PET-OMat-S (machine-learned potential) run on intermetallic CoPt₆Fe₅ (Cmmm) finished: unit cell volume (Z = 2) = 333.9 Å³
DFT (r2SCAN) run on Bi₂Cd₂GeP₂Sn (C2) finished: cell volume V (16 atoms) = 472.0 Å³
DFT (PBEsol) run on Al3InN4 (P63mc) finished: unit-cell volume = 185.1 Å³, number of formula units Z = 2
HSE06+D3 run on BrNO₂Rb₂ (Pbca) finished: unit cell volume (Z = 8) = 1278 Å³
r2SCAN+rVV10 run on PtSSi (Pbca) finished: cell volume (Z = 8) = 395.3 Å³
DFT (r2SCAN) run on C₂PSe₃Y₆ (C2/m) finished: volume of the unit cell (Z = 2) = 511.4 Å³
DFT (PBEsol) run on ZrRuP (Pnma) finished: volume of the conventional unit cell = 179.6 Å³, number of atoms in the cell = 12
DFT (r2SCAN) run on ClHLi₂S (Pnma) finished: conventional cell volume = 356.4 Å³, number of atoms in the cell = 20